DFT results

Mg₆B₁₄O₂₆(SO₄) (space group F23, #196) by r2SCAN → unit-cell volume (Z = 4) 1807 Å³
Mg₂Ag₃In (space group P3̄m1, #164) by r2SCAN → unit cell volume (Z = 1) 110.8 Å³
Rb2TiCl4Br2 (space group I4/mmm) by HSE06 → unit-cell volume 557.7 Å³, number of formula units Z 2, volume per atom 30.98 Å³
Ga4AsSb3 (space group P-43m) by PET-MAD-S 1.6 (machine-learned potential) → unit cell volume 218.5 Å³, number of atoms in the cell 8
TaNb3WC5 (space group R3m) by PET-MAD-S 1.6 (machine-learned potential) → unit cell volume (hexagonal axes, 30 atoms) 332.6 Å³, volume per atom 11.09 Å³
AuCo₃In₄ (space group P3m1, #156) by PBEsol → unit cell volume 140.2 Å³, number of atoms in the cell 8
YTa₂Ru₃ (space group P4/mmm, #123) by PBEsol → unit cell volume (Z = 1) 100.8 Å³
CaNiCuSi (space group P6₃mc, #186) by WC → unit cell volume (8 atoms) 135.6 Å³